First-principles data

Calculations on CuCrTaS$_{4}$ in Imma, No. 74 with DFT-r2SCAN yield a ΔE$_{hull}$ of 46 meV per atom, an E$_{coh}$ per atom of 4.84 eV per atom, a D(E$_{F}$) of 0.33 per eV per atom, an unrenormalised electronic heat capacity coefficient of 5.39 mJ/(mol K²), a ρ of 5.69 g/cc and an energy of formation including the spin-orbit interaction of -0.962 eV per atom.